Calculated properties

Task: estimate the PET-OMat-S+D3(BJ) (machine-learned potential) result for rock salt rubidium chloride (Fm-3m).
Answer: volume of the unit cell 286.0 Å³ and number of formula units Z 4

Q: What does DFT-PBEsol give for Ca3NF3 (Pm-3m)?
A: The volume of the unit cell is 108.0 Å³ and the number of formula units Z is 1.

Q: What does WC give for ScGaN2 (P4/mmm)?
A: The volume of the unit cell is 41.94 Å³ and the number of formula units Z is 1.

Task: estimate the PBE+D3(BJ) result for W2Ta2Se7Te (Pm).
Answer: volume of the unit cell 253.1 Å³ and number of formula units Z 1

Q: What does r2SCAN+SOC give for HfZr4Cu (P4/mmm)?
A: The volume of the unit cell is 126.9 Å³ and the number of formula units Z is 1.

Q: What does DFT-r2SCAN give for ScTaP2 (I4_1/amd)?
A: The volume of the unit cell is 272.0 Å³ and the number of atoms in the cell is 16.

Q: What does r2SCAN+rVV10 give for CsCrTe2 (R3m)?
A: The volume of the unit cell (hexagonal axes) is 385.7 Å³ and the number of atoms in the cell is 12.

Q: What does rVV10 give for P-phase sodium niobate (Pbcm)?
A: The volume of the unit cell is 487.2 Å³ and the number of atoms in the cell is 40.

Q: What does r2SCAN+U give for TlCrVCl6 (C2/m)?
A: The volume of the unit cell is 487.3 Å³ and the number of formula units Z is 2.

Task: estimate the GFN1-xTB (tight binding) result for In6As5N (P31m).
Answer: volume of the unit cell 306.2 Å³ and number of atoms in the cell 12

Q: What does DFT-r2SCAN give for Ta3NbW2Ag2 (Pmm2)?
A: The volume of the unit cell is 138.5 Å³ and the number of atoms in the cell is 8.

Task: estimate the DFT-r2SCAN result for NaHfIrSn (F-43m).
Answer: volume of the unit cell (16 atoms) 284.5 Å³ and volume per atom 17.78 Å³

Q: What does DFT-r2SCAN give for Cu3SnBr2F6 (C2/m)?
A: The volume of the unit cell (Z = 2) is 451.4 Å³.

Q: What does DFT-r2SCAN give for CdSc2O4 (Fd-3m)?
A: The volume of the unit cell (56 atoms) is 735.9 Å³.

Q: What does HSE03+SOC give for Hf2GeN (P6_3/mmc)?
A: The volume of the unit cell is 121.5 Å³ and the number of formula units Z is 2.

Task: estimate the DFT-r2SCAN result for Mg2Ge3O8 (C2/m).
Answer: volume of the unit cell 266.2 Å³, number of atoms in the cell 26 and volume per atom 10.24 Å³

Task: estimate the DFT-PBEsol result for Ti5Ge3 (I4/mcm).
Answer: volume of the unit cell 495.0 Å³ and number of atoms in the cell 32

Task: estimate the r2SCAN+rVV10 result for Ge3S3Se2Te (P3m1).
Answer: volume of the unit cell 198.4 Å³ and number of atoms in the cell 9

Task: estimate the CHGNet 0.3.0 (machine-learned potential) result for vanadium dioxide (Fd-3m).
Answer: volume of the unit cell 589.8 Å³ and number of formula units Z 16

Task: estimate the rev-vdW-DF2 result for W2TiS5Te (Cm).
Answer: volume of the unit cell (18 atoms) 357.3 Å³ and volume per atom 19.85 Å³

Q: What does DFT-r2SCAN give for iron diantimonide (Pnnm)?
A: The volume of the unit cell (Z = 2) is 126.3 Å³ and the volume per atom is 21.05 Å³.

Q: What does DFT (LDA) give for AlGaGe4Sb2 (I-4)?
A: The volume of the unit cell is 404.2 Å³ and the number of atoms in the cell is 16.

Task: estimate the MACE-MPA-0 (machine-learned potential) result for ScZnInC2 (P-4m2).
Answer: volume of the unit cell (Z = 1) 76.88 Å³

Task: estimate the PET-MAD-S 1.6 (machine-learned potential) result for K2AuAs (Cmcm).
Answer: volume of the unit cell 471.5 Å³, number of formula units Z 4 and volume per atom 29.47 Å³